Calculated properties

Crystal & Space group & System & Method & Adsorption energy E_ads of O at the HSE06 level [eV] \\
\hline
VZrSi & P4/nmm, no. 129 & (001) facet, slab: large & the study of adsorption in HSE06 (starting from r²SCAN's structures) & -1.706 \\